Calculations on sulfuryl dichloride in Fdd2, #43 with r2SCAN+rVV10 yield a unit cell volume of 828.4 Å³ and a number of atoms in the cell of 40.
Calculations on La2CuSi in Fm-3m, #225 with PBEsol yield a unit cell volume of 381.4 Å³ and a number of atoms in the cell of 16.
With PET-OMAD-S (machine-learned potential), we obtain for SnSiGe2 in Imm2, #44 a unit cell volume of 395.0 Å³ and a number of formula units Z of 4.
Calculations on LiCuGa2Te4 in I-4 with r2SCAN+rVV10 yield a unit cell volume of 449.0 Å³ and a number of formula units Z of 2.
With LDA, we obtain for hexagonal delafossite YCuO2 a unit cell volume of 116.5 Å³ and a number of formula units Z of 2.
With HSE06, we obtain for Sr5CaAg4Zn2 in C2/m, #12 a unit cell volume of 723.6 Å³ and a number of formula units Z of 2.
With PBEsol, we obtain for HfWO5 in I4mm, #107 a unit cell volume (Z = 2) of 268.5 Å³ and a volume per atom of 19.18 Å³.
With EAM (force field), we obtain for Pt3Cu in P4/mmm a unit cell volume (Z = 1) of 55.80 Å³ and a volume per atom of 13.95 Å³.
Calculations on NbWRu2Ni2 in Imm2, #44 with SevenNet-0 (machine-learned potential) yield a unit cell volume (12 atoms) of 166.5 Å³ and a volume per atom of 13.87 Å³.
Calculations on LiReO4 in F-43m with r2SCAN+U yield a unit cell volume (Z = 4) of 601.0 Å³.
With r2SCAN, we obtain for InAlBSb3 in Cm, #8 a unit cell volume of 329.7 Å³ and a number of formula units Z of 2.
Calculations on SnSi2CGe2 in P3m1, #156 with PBE (remark: doubtful: the cell's symmetry or starting geometry may have kept it from a lower structure) yield a unit cell volume of 121.7 Å³, a number of atoms in the cell of 6 and a volume per atom of 20.28 Å³.